Simulation summary

When the (010) surface of AgHgPS4 [Pc] (ending in S over HgS, from the bulk band edges) is calculated with HSE06 hybrid DFT, the E_vac − E_CBM is 3.99 eV.

When the (1 0 0) facet of ordered In₀.₂Ga₀.₈P [I4̄m2, no. 119] (thickness t = 3.9 Å) is calculated with DFT (PBEsol), the E_vac − E_CBM is 3.77 eV.

When a sheet of PdSnSe4 [P2/m] (1 layer) is calculated with r²SCAN+rVV10, the E_vac − E_CBM is 5.25 eV.

We ran HSE06 hybrid DFT on a film with its surfaces parallel to the (100) planes of YAl₃O₆ (film thickness ~10 Å, plane indexed on the ordered lattice, Lu replacing the outermost Al atoms) and found that its E_vac − E_CBM is 1.20 eV.